## Na3B20 (Cmmm)
r2SCAN results
DOS at EF: 0.083 per eV per atom

## NiAu2GaO4 (P-3m1)
r²SCAN+U results
DOS at EF: 0.33 per eV per atom

## ordered BaIn3.5Ga0.5 (P-4m2)
r2SCAN results
DOS at EF: 0.28 per eV per atom

## Pd5AuBi (P4/mmm)
r2SCAN results
DOS at EF: 0.56 per eV per atom

## HoCo6Ge6 (P6/mmm)
r2SCAN results
DOS at EF: 0.23 per eV per atom

## Mn2CrSe4 (P1)
r2SCAN results
DOS at EF: 0.10 per eV per atom

## VCrC (P21212)
r2SCAN results
DOS at EF: 0.59 per eV per atom

## Ag8Zn2Al (C2/m)
r2SCAN results
DOS at EF: 0.25 per eV per atom

## ZrCl3 (P63/mcm)
r²SCAN+rVV10 results
DOS at EF: 0.15 per eV per atom

## Pd6PtAl (P4/mmm)
r2SCAN results
DOS at EF: 1.16 per eV per atom

## LiAgRuBr6 (P-31c)
r²SCAN+rVV10 results
DOS at EF: 0.35 per eV per atom

## Ta3Mo2 (I4/mmm)
r2SCAN results
DOS at EF: 0.87 per eV per atom